Al6Ge2Pd (space group P-62m, No. 189) was studied in DFT-r2SCAN, where its E_above_hull equals 96 meV/atom, its cohesive energy of the solid equals 3.84 eV per atom, its N(EF) equals 0.35 per eV per atom, its bare Sommerfeld coefficient equals 7.38 mJ/(mol K²) and its mass density equals 4.57 g/cm³.
CaPd3P (space group P4/nmm) was studied in DFT-r2SCAN, where its E_above_hull equals 0.0 meV/atom, its cohesive energy of the solid equals 4.41 eV per atom, its N(EF) equals 0.44 per eV per atom, its bare Sommerfeld coefficient equals 5.25 mJ/(mol K²) and its mass density equals 7.36 g/cm³.
La3P2Te (space group Immm) was studied in r2SCAN+rVV10, where its E_above_hull equals 40 meV/atom, its cohesive energy of the solid equals 5.57 eV per atom, its N(EF) equals 0.32 per eV per atom, its bare Sommerfeld coefficient equals 4.56 mJ/(mol K²), its mass density equals 5.68 g/cm³ and its ΔEf with SOC equals -1.860 eV per atom.
Within r2SCAN+rVV10, Ba4BrI2Ir (space group P2/m, No. 10) is found to have an E_above_hull of 18 meV/atom, a cohesive energy of the solid of 3.98 eV per atom, a N(EF) of 0.57 per eV per atom, a bare Sommerfeld coefficient of 10.80 mJ/(mol K²), a mass density of 5.66 g/cm³ and a ΔEf with SOC of -1.353 eV per atom.
Ga5Ni2Sr (space group Immm, No. 71) was studied in DFT-r2SCAN, where its E_above_hull equals 29 meV/atom, its cohesive energy of the solid equals 3.63 eV per atom, its N(EF) equals 0.26 per eV per atom, its bare Sommerfeld coefficient equals 4.88 mJ/(mol K²) and its mass density equals 6.70 g/cm³.
Within DFT-r2SCAN, AlAu6Bi (space group P4/mmm, No. 123) is found to have an E_above_hull of 47 meV/atom, a cohesive energy of the solid of 3.39 eV per atom, a N(EF) of 0.34 per eV per atom, a bare Sommerfeld coefficient of 6.32 mJ/(mol K²), a mass density of 14.61 g/cm³ and a ΔEf with SOC of -0.085 eV per atom.
Within DFT-r2SCAN, B2FeMn (space group Pmn2_1, No. 31) is found to have an E_above_hull of 22 meV/atom, a cohesive energy of the solid of 5.43 eV per atom, a N(EF) of 0.42 per eV per atom, a bare Sommerfeld coefficient of 3.92 mJ/(mol K²) and a mass density of 6.67 g/cm³.
Within DFT-r2SCAN, Zr2CoRu (space group P4/mmm) is found to have an E_above_hull of 11 meV/atom, a cohesive energy of the solid of 6.11 eV per atom, a N(EF) of 0.46 per eV per atom, a bare Sommerfeld coefficient of 4.36 mJ/(mol K²) and a mass density of 8.39 g/cm³.
Within DFT-r2SCAN, As6Ca3HfZr2 (space group C2/m, No. 12) is found to have an E_above_hull of 0.0 meV/atom, a cohesive energy of the solid of 4.82 eV per atom, a N(EF) of 0.12 per eV per atom, a bare Sommerfeld coefficient of 3.2 mJ/(mol K²), a mass density of 5.60 g/cm³ and a ΔEf with SOC of -1.391 eV per atom.
Within r2SCAN+rVV10, AuGeTe (space group P1, No. 1) is found to have an E_above_hull of 115 meV/atom, a cohesive energy of the solid of 3.40 eV per atom, a N(EF) of 0.03 per eV per atom, a bare Sommerfeld coefficient of 0.24 mJ/(mol K²), a mass density of 8.24 g/cm³ and a ΔEf with SOC of 0.068 eV per atom.
Hf3Mo2Zn (space group Cmmm, No. 65) was studied in DFT-r2SCAN, where its E_above_hull equals 81 meV/atom, its cohesive energy of the solid equals 5.41 eV per atom, its N(EF) equals 0.83 per eV per atom, its bare Sommerfeld coefficient equals 11.70 mJ/(mol K²), its mass density equals 12.12 g/cm³ and its ΔEf with SOC equals -0.108 eV per atom.
Within DFT-r2SCAN, Ba4InO (space group I4_1/a, No. 88) is found to have an E_above_hull of 82 meV/atom, a cohesive energy of the solid of 3.32 eV per atom, a N(EF) of 0.65 per eV per atom, a bare Sommerfeld coefficient of 9.24 mJ/(mol K²) and a mass density of 4.23 g/cm³.
Within DFT-r2SCAN, ZrGa2 (space group Cmmm) is found to have an E_above_hull of 26 meV/atom, a cohesive energy of the solid of 4.41 eV per atom, a N(EF) of 0.31 per eV per atom, a bare Sommerfeld coefficient of 2.19 mJ/(mol K²) and a mass density of 7.21 g/cm³.
Ti4Ni3Ru (space group P4/mmm) was studied in DFT-r2SCAN, where its E_above_hull equals 68 meV/atom, its cohesive energy of the solid equals 5.32 eV per atom, its N(EF) equals 0.78 per eV per atom, its bare Sommerfeld coefficient equals 14.72 mJ/(mol K²) and its mass density equals 7.11 g/cm³.
Within DFT-r2SCAN, Ac2H5 (space group I41/amd) is found to have an E_above_hull of 1 meV/atom, a cohesive energy of the solid of 3.36 eV per atom, a N(EF) of 0.13 per eV per atom, a bare Sommerfeld coefficient of 2.17 mJ/(mol K²), a mass density of 7.56 g/cm³ and a ΔEf with SOC of -0.681 eV per atom.
BaIn2LaMg2 (space group P-3m1, No. 164) was studied in DFT-r2SCAN, where its E_above_hull equals 6 meV/atom, its cohesive energy of the solid equals 2.85 eV per atom, its N(EF) equals 0.40 per eV per atom, its bare Sommerfeld coefficient equals 5.64 mJ/(mol K²) and its mass density equals 4.76 g/cm³.
Au4Ga3SbSr2 (space group P-4m2, No. 115) was studied in DFT-r2SCAN, where its E_above_hull equals 63 meV/atom, its cohesive energy of the solid equals 3.45 eV per atom, its N(EF) equals 0.43 per eV per atom, its bare Sommerfeld coefficient equals 10.1 mJ/(mol K²), its mass density equals 9.54 g/cm³ and its ΔEf with SOC equals -0.626 eV per atom.
AgGa5Sc3 (space group P-62m, No. 189) was studied in DFT-r2SCAN, where its E_above_hull equals 0.0 meV/atom, its cohesive energy of the solid equals 3.82 eV per atom, its N(EF) equals 0.45 per eV per atom, its bare Sommerfeld coefficient equals 9.54 mJ/(mol K²) and its mass density equals 6.13 g/cm³.
Within DFT-r2SCAN, AuIrSr4 (space group P4/mmm, No. 123) is found to have an E_above_hull of 40 meV/atom, a cohesive energy of the solid of 3.34 eV per atom, a N(EF) of 0.14 per eV per atom, a bare Sommerfeld coefficient of 2.04 mJ/(mol K²), a mass density of 6.05 g/cm³ and a ΔEf with SOC of -0.375 eV per atom.
Within DFT-r2SCAN, Cu3S2 (space group Cm) is found to have an E_above_hull of 22 meV/atom, a cohesive energy of the solid of 3.76 eV per atom, a N(EF) of 0.49 per eV per atom, a bare Sommerfeld coefficient of 5.75 mJ/(mol K²) and a mass density of 5.27 g/cm³.
Ga2Ir2Sr (space group P4/nmm, No. 129) was studied in DFT-r2SCAN, where its E_above_hull equals 46 meV/atom, its cohesive energy of the solid equals 4.97 eV per atom, its N(EF) equals 0.34 per eV per atom, its bare Sommerfeld coefficient equals 4.00 mJ/(mol K²), its mass density equals 10.68 g/cm³ and its ΔEf with SOC equals -0.606 eV per atom.
Within DFT-r2SCAN, BaNb3S6 (space group P6_3/mcm, No. 193) is found to have an E_above_hull of 0.0 meV/atom, a cohesive energy of the solid of 5.52 eV per atom, a N(EF) of 0.37 per eV per atom, a bare Sommerfeld coefficient of 8.7 mJ/(mol K²) and a mass density of 4.29 g/cm³.
Within DFT-r2SCAN, AuCHf2V (space group P4/mmm, No. 123) is found to have an E_above_hull of 46 meV/atom, a cohesive energy of the solid of 6.32 eV per atom, a N(EF) of 0.35 per eV per atom, a bare Sommerfeld coefficient of 4.15 mJ/(mol K²), a mass density of 12.78 g/cm³ and a ΔEf with SOC of -0.653 eV per atom.
Within DFT-r2SCAN, AgCa2Y (space group P4mm, No. 99) is found to have an E_above_hull of 56 meV/atom, a cohesive energy of the solid of 2.91 eV per atom, a N(EF) of 0.60 per eV per atom, a bare Sommerfeld coefficient of 5.60 mJ/(mol K²) and a mass density of 3.54 g/cm³.
Within DFT-r2SCAN, Sr3Ni2As3 (space group Cmcm) is found to have an E_above_hull of 92 meV/atom, a cohesive energy of the solid of 3.82 eV per atom, a N(EF) of 0.33 per eV per atom, a bare Sommerfeld coefficient of 6.24 mJ/(mol K²) and a mass density of 5.46 g/cm³.
Au2Pd6Zn (space group C2/m, No. 12) was studied in DFT-r2SCAN, where its E_above_hull equals 5 meV/atom, its cohesive energy of the solid equals 3.86 eV per atom, its N(EF) equals 0.76 per eV per atom, its bare Sommerfeld coefficient equals 16.02 mJ/(mol K²), its mass density equals 13.23 g/cm³ and its ΔEf with SOC equals -0.210 eV per atom.
Ir5Rh3 (space group P4/mmm, No. 123) was studied in DFT-r2SCAN, where its E_above_hull equals 12 meV/atom, its cohesive energy of the solid equals 6.51 eV per atom, its N(EF) equals 0.99 per eV per atom, its bare Sommerfeld coefficient equals 18.72 mJ/(mol K²), its mass density equals 18.79 g/cm³ and its ΔEf with SOC equals -0.026 eV per atom.
Within DFT-r2SCAN, CoRhTe4 (space group P21/c) is found to have an E_above_hull of 13 meV/atom, a cohesive energy of the solid of 3.51 eV per atom, a N(EF) of 0.18 per eV per atom, a bare Sommerfeld coefficient of 2.64 mJ/(mol K²), a mass density of 8.24 g/cm³ and a ΔEf with SOC of -0.296 eV per atom.
Mg2ZnSi (space group Amm2) was studied in DFT-r2SCAN, where its E_above_hull equals 105 meV/atom, its cohesive energy of the solid equals 2.46 eV per atom, its N(EF) equals 0.25 per eV per atom, its bare Sommerfeld coefficient equals 2.40 mJ/(mol K²) and its mass density equals 3.15 g/cm³.
Within DFT-r2SCAN, Zr3Zn4Al2 (space group C2/m) is found to have an E_above_hull of 12 meV/atom, a cohesive energy of the solid of 3.81 eV per atom, a N(EF) of 0.42 per eV per atom, a bare Sommerfeld coefficient of 8.82 mJ/(mol K²) and a mass density of 6.28 g/cm³.
Within DFT-r2SCAN, AlRu4ScZr2 (space group R-3m, No. 166) is found to have an E_above_hull of 9 meV/atom, a cohesive energy of the solid of 6.24 eV per atom, a N(EF) of 0.46 per eV per atom, a bare Sommerfeld coefficient of 8.64 mJ/(mol K²) and a mass density of 8.53 g/cm³.
InTa5 (space group Cmmm, No. 65) was studied in DFT-r2SCAN, where its E_above_hull equals 31 meV/atom, its cohesive energy of the solid equals 7.01 eV per atom, its N(EF) equals 0.87 per eV per atom, its bare Sommerfeld coefficient equals 12.24 mJ/(mol K²), its mass density equals 15.29 g/cm³ and its ΔEf with SOC equals 0.018 eV per atom.